DFT results

tetragonal ordered Ni3Sn0.5Si0.5 (space group P4/mmm) (partner: Cu(111)) was studied in GGA-PBEsol, where its work of adhesion to Cu(111) by PBEsol equals 3.29 J/m², its wetting ratio with Cu(111) by PBEsol equals 1.00 and its energy of the interface with Cu(111) by PBEsol equals 0.27 J/m².